tantalum niobium phosphide (TaNbP₂) (Cm)
functional: PET-OMat-S (machine-learned potential)
cell volume: 385.1 Å³
number of formula units Z: 6

intermetallic LiSc₂Cu (F4̄3m)
functional: DFT (r2SCAN)
cell volume (Z = 4): 278.4 Å³
volume per atom: 17.40 Å³

potassium hexachloroniobate(V) (KNbCl₆) (F4̄3m)
functional: DFT-LDA
cell volume (Z = 4): 857.1 Å³

intermetallic AlNb₂W₅ (Pm)
functional: DFT (PBEsol)
cell volume: 127.9 Å³
number of formula units Z: 1

intermetallic MgPtCuGa (F4̄3m)
functional: DFT (r2SCAN)
cell volume (16 atoms): 231.5 Å³
volume per atom: 14.47 Å³

InPd₂SbBi (C2/m)
functional: PET-OMat-S (machine-learned potential)
cell volume: 465.5 Å³
number of formula units Z: 4
volume per atom: 23.27 Å³

ordered BaGa₀.₅Al₀.₅ (R3m)
functional: optB88-vdW
cell volume (hexagonal axes): 479.3 Å³
number of atoms in the cell: 12
volume per atom: 39.95 Å³

scandium gallium nitride (Sc₃GaN) (Pm3̄m)
functional: r2SCAN+rVV10
cell volume: 82.80 Å³
number of formula units Z: 1

NiAgCu5 (R3m)
functional: PET-OMat-S (machine-learned potential)
cell volume (hexagonal axes): 263.9 Å³
number of atoms in the cell: 21
volume per atom: 12.57 Å³

barium tungsten oxide (Ba₂WO₅) (C2/c)
functional: DFT (PBEsol)
cell volume: 514.2 Å³
number of atoms in the cell: 32

vanadium iridium carbide (V₂IrC₂) (Cmcm)
functional: DFT (PBE)
cell volume (40 atoms): 407.6 Å³

CsSbTeO6 (P312)
functional: MACE-MPA-0 (machine-learned potential)
cell volume: 170.9 Å³
number of atoms in the cell: 9
volume per atom: 18.99 Å³

YFeAl2 (Cmcm)
functional: HSE12s
remark: doubtful: the cell isn't fully relaxed
cell volume: 312.5 Å³
number of formula units Z: 4

intermetallic Cu₃Pt (Pm3̄m)
functional: MEAM (force field)
cell volume: 50.88 Å³
number of formula units Z: 1

AgAl3 (C2/c)
functional: hybrid DFT (HSE06)
cell volume (Z = 4): 267.7 Å³

lithium silver fluoride (Li₄AgF₅) (C2/m)
functional: DFT (r2SCAN)
cell volume: 195.2 Å³
number of formula units Z: 2